Computed values

At the r²SCAN+U+rVV10 level, monoclinic YNiMnO4 [P2_1] shows a volume of the unit cell of 149.0 Å³ and a number of atoms in the cell of 14.
At the DFT (PBEsol) level, monoclinic Sr2Ni3O8 [C2/m] shows a volume of the unit cell (26 atoms) of 311.6 Å³.